Calculated properties

Experimentally, MgTe (wurtzite (B4), P63mc) has a formation enthalpy of -208 kJ/mol, or -1.08 eV/atom (298 K). Within HSEsol, MgTe (F-43m) is found to have a formation energy of -1.01 eV per atom.
Within r2SCAN meta-GGA, a statistically disordered mixed crystal of V0.062Mg0.938S (Fm-3m) is found to have a formation energy of -1.65 eV per atom.
Zr6P3Se4S2 (C2/m) was studied in rev-vdW-DF2, where its formation energy equals -1.47 eV per atom.
Within r2SCAN meta-GGA, zinc blende indium bismuthide is found to have a formation energy of -0.08 eV per atom.